Simulation summary

Task: estimate the HSE06 result for monoclinic NaP3O8 (space group C2/m).
Answer: d_min(P–first shell) 1.462 Å and maximum first-shell bond length around phosphorus 1.696 Å